At the HSE06 level, NdGeBi in Cmcm shows a cell volume (12 atoms) of 322.4 Å³.

At the r2SCAN level, YMn₂Pd₉ in P4/mmm shows a cell volume of 187.7 Å³ and a number of atoms in the cell of 12.

According to r2SCAN+rVV10, CsTi₉Al₂Bi₃ in P3̄m1 has a cell volume of 651.9 Å³ and a number of atoms in the cell of 30.

At the HSE06 level, AgBiOTe in P4/nmm shows a cell volume (8 atoms) of 168.6 Å³ and a volume per atom of 21.08 Å³.

At the r2SCAN level, K₂Al₂Sb₂O₇ in R3̄m shows a cell volume (hexagonal axes, 39 atoms) of 695.0 Å³ and a volume per atom of 17.82 Å³.

At the r2SCAN level, Re₆CoNi in P6̄m2 shows a cell volume of 109.9 Å³ and a number of formula units Z of 1.

At the r2SCAN+rVV10 level, C₈H₇ClN₂ in C2/c shows a cell volume (144 atoms) of 1526 Å³ and a volume per atom of 10.60 Å³.

At the r2SCAN level, ScIr₃H in Pm3̄m shows a cell volume of 62.60 Å³, a number of formula units Z of 1 and a volume per atom of 12.52 Å³.

According to r2SCAN+rVV10, CaY₄Si₃O₁₃ in P3̄ has a cell volume (42 atoms) of 509.0 Å³ and a volume per atom of 12.12 Å³.

At the LDA level, trigonal Te in P3121 shows a cell volume of 94.29 Å³ and a number of atoms in the cell of 3.

According to r2SCAN, Ta₅Sb₄ in I4/m has a cell volume of 379.3 Å³, a number of atoms in the cell of 18 and a volume per atom of 21.07 Å³.

According to r2SCAN, fct iron platinum has a cell volume of 27.82 Å³ and a number of atoms in the cell of 2.

At the r2SCAN+rVV10 level, Sr₂VO₄F in P2₁/c shows a cell volume (Z = 4) of 489.9 Å³.

At the PBE level, DyPd₂Sb in P6₃/mmc shows a cell volume of 164.1 Å³, a number of atoms in the cell of 8 and a volume per atom of 20.51 Å³.

At the r2SCAN level, Co₂Mn₂O₃S in C2 shows a cell volume (Z = 2) of 215.5 Å³.

At the r2SCAN level, Mg2Zr7Pt in P4mm shows a cell volume of 219.4 Å³ and a number of atoms in the cell of 10.

At the r2SCAN+rVV10 level, CdSnAsP in I2₁2₁2₁ shows a cell volume of 424.5 Å³ and a number of formula units Z of 4.

According to PET-OMat-S (machine-learned potential), TiSiC2 in P63mc has a cell volume (8 atoms) of 95.22 Å³.

At the PBE+D3 level, CdHgZn₂S₄ in P3m1 shows a cell volume (8 atoms) of 178.6 Å³.

According to r2SCAN, LiPd₂Pb in Fm3̄m has a cell volume (Z = 4) of 266.1 Å³ and a volume per atom of 16.63 Å³.

At the HSE06 level, strontium monofluorophosphate in P2₁/c shows a cell volume of 334.6 Å³, a number of atoms in the cell of 24 and a volume per atom of 13.94 Å³.

At the r2SCAN level, chalcopyrite silver gallium ditelluride shows a cell volume of 491.2 Å³, a number of formula units Z of 4 and a volume per atom of 30.70 Å³.

At the r2SCAN level, Sc₅BiSb₃Te in Cmcm shows a cell volume of 1034 Å³, a number of atoms in the cell of 40 and a volume per atom of 25.86 Å³.

At the r2SCAN level, RhPd₄ in C2/m shows a cell volume (10 atoms) of 146.6 Å³ and a volume per atom of 14.66 Å³.